vdW-DF3-opt2 predicts that cubic ReTeS (F$\bar{4}$3m) has a net magnetic moment of 0.00 μB per formula unit.
r²SCAN+U predicts that Na2U(PO4)2 (P-3) has a total moment μ$_{tot}$ of 2.00 μB per formula unit.
DFT-r2SCAN gives hexagonal KInCl$_{3}$F (P$\bar{6}$c2) a M$_{tot}$ per f.u. of 0.00 Bohr magnetons.
r²SCAN+rVV10 gives Mn2Ta5S10 (C2221) a magnetic moment of 0.00 μB per formula unit.
DFT-r2SCAN gives YScBe2B2 (P-3m1, no. 164) a total magnetic moment of 0.00 μB per formula unit.
r²SCAN+rVV10 gives tetragonal Rb$_{2}$AgCaCl$_{6}$ (P4/mmm) a magnetic moment per formula unit of 0.00 μB.
DFT-r2SCAN predicts that Cu2ZnO2 (Pca21) has a magnetic moment of 0.00 μB per formula unit.
r²SCAN+rVV10 predicts that tetragonal CuAlTe$_{2}$ (I$\bar{4}$2d) has a magnetic moment of 0.00 μB per formula unit.
rev-vdW-DF2 gives 4Hb-TaS$_{2}$ a net moment per formula unit of 0.00 μB.
HSE06+D3 gives CdHfCl6 (P-31c, no. 163) a magnetic moment per formula unit of 0.00 μB.
r²SCAN+rVV10 predicts that orthorhombic K$_{2}$Cu$_{2}$PTe (Pmmn) has a net magnetic moment of 0.00 μB/formula unit.
DFT (LDA) gives tetragonal ZnMnP (P4/nmm) (remark: doubtful: it relaxed to a cell whose proportions differ from the given one's by over 8%) a net magnetic moment of 0.27 μB/formula unit.
RPBE gives cubic MnAg (Pm$\bar{3}$m) (remark: not the ground state) a net magnetic moment of 4.17 μB per formula unit.
DFT-r2SCAN predicts that Mn2ZnAl2Si2 (I4/mmm) has a M$_{tot}$ per f.u. of 0.00 Bohr magnetons.
r²SCAN+rVV10 predicts that monoclinic Ca$_{6}$As$_{2}$S$_{3}$ (C2/m) has a total spin moment of 0.00 μB/formula unit.
HSE06+D3 predicts that hexagonal LaHI$_{2}$ (P6$_{3}$/mmc) has a magnetic moment per formula unit of 0.00 μB.
DFT-PBEsol predicts that monoclinic Mg$_{2}$InRu$_{3}$Co$_{6}$C$_{3}$ (C2/m) (remark: another spin order may be lower) has a M$_{tot}$ per f.u. of 4.40 Bohr magnetons.
DFT-r2SCAN gives orthorhombic ScFe$_{3}$B$_{4}$ (Cmcm) a net magnetic moment of 0.00 μB per formula unit.
r²SCAN+D4 gives orthorhombic CHCl$_{3}$ (Pnma) a M$_{tot}$ per f.u. of 0.00 Bohr magnetons.
r²SCAN+rVV10 predicts that orthorhombic Al$_{4}$Sb$_{2}$Te$_{3}$ (Imm2) has a total magnetic moment per formula unit of 0.00 μB.
DFT-PBE gives monoclinic Al$_{2}$V$_{4}$O$_{13}$ (C2/m) a magnetic moment of 0.00 μB per formula unit.
r²SCAN+rVV10 gives trigonal Mg$_{11}$CdZn$_{12}$O$_{24}$ (P$\bar{3}$m1) a net moment per formula unit of 0.00 μB.
r²SCAN+rVV10 predicts that tetragonal Cd$_{2}$GeSe$_{4}$ (I$\bar{4}$2m) has a total spin moment of 0.00 μB per formula unit.
DFT-PBEsol predicts that orthorhombic V$_{2}$HfWS$_{8}$ (Pmm2) (remark: another spin order may be lower) has a total spin moment per formula unit of 1.32 μB.
r²SCAN+rVV10 gives tetragonal VSbP (I4/mmm) a total spin moment of 0.00 μB per formula unit.
DFT-PBE predicts that MgZrF6 (Fm-3m) has a magnetic moment of 0.00 μB/formula unit.
DFT-r2SCAN gives hexagonal HfRh$_{6}$Si$_{3}$P (P$\bar{6}$m2) a total magnetic moment per formula unit of 0.00 μB.
DFT-r2SCAN predicts that Y3InN4 (P3m1) has a total magnetic moment of 0.06 μB per formula unit.
r²SCAN+U gives CaV4O10 (P-1) a total spin moment of 0.00 μB/formula unit.
r²SCAN+rVV10 predicts that tetragonal KCuTe$_{2}$ (I$\bar{4}$m2) has a magnetic moment of 0.00 μB per formula unit.
HSE12s gives rhombohedral EuIrGe$_{2}$ (R$\bar{3}$m) (remark: doubtful: it relaxed to a cell whose proportions differ from the given one's by over 8%; another spin order may be lower) a total magnetic moment per formula unit of 6.96 μB.
vdW-DF predicts that monoclinic NbVSe$_{4}$ (Pm) (remark: another spin order may be lower) has a M$_{tot}$ per f.u. of 1.96 Bohr magnetons.